| compound | symmetry | case | method | remark | result |
|---|---|---|---|---|---|
| orthorhombic In₃NP₂ | #44 | - | PET-OMAD-S (machine-learned potential) | - | lowest optical phonon frequency at Γ (imaginary shown as negative) 68.14 cm^-1; directionally averaged linear coefficient of thermal expansion (CTE) at room temperature 3.893 ppm/K; average Grüneisen parameter at room temperature 0.558; heat capacity at constant pressure (300 K) 131.22 J/(mol K); S(298.15 K) 176.94 J/(mol K) |
| Ti2PdNi3Al2 | P3m1 | +2% uniaxial strain along [1-100] | PBEsol+DMFT | - | Sommerfeld constant 17.872 mJ/(mol K²) |
| orthorhombic Nb₃MoCo₂ | #42 | - | DFT-r2SCAN | - | energy above the convex hull 85 meV per atom; cohesive energy 5.77 eV/atom; density of states at the Fermi level 0.80 per eV per atom; γ_band 11.28 mJ/(mol K²); calculated density 9.10 g/cm^3 |
| amorphous Fe70P21Cr9 | - | - | DFT-r2SCAN | a learned potential made the glass | vibrational entropy (300 K) 3.45 k_B per atom; zero-point vibrational energy 39.4 meV per atom |
| tetragonal HfV₂Ga₄ | #139 | - | DFT-r2SCAN | - | energy above the convex hull 0.0 meV per atom; cohesive energy 4.31 eV/atom; density of states at the Fermi level 0.17 per eV per atom; γ_band 2.80 mJ/(mol K²); calculated density 8.65 g/cm^3; ΔHf (incl. SOC) -0.441 eV/atom |
| orthorhombic ordered Sr₀.₅Ca₀.₅PdIn₂ | #38 | - | DFT-r2SCAN | - | energy above the convex hull 4 meV per atom; cohesive energy 3.41 eV/atom; density of states at the Fermi level 0.36 per eV per atom; γ_band 3.40 mJ/(mol K²); calculated density 7.02 g/cm^3 |
| CrB-type VB | #63 | under uniaxial strain of -1.5% in the [100] direction | PBEsol+DMFT | - | Sommerfeld constant 1.754 mJ/(mol K²) |
| CaRh2Al2 | P4/mbm | - | DFT-r2SCAN | - | energy above the convex hull 88 meV per atom; cohesive energy 4.87 eV/atom; density of states at the Fermi level 0.27 per eV per atom; γ_band 3.20 mJ/(mol K²); calculated density 6.18 g/cm^3 |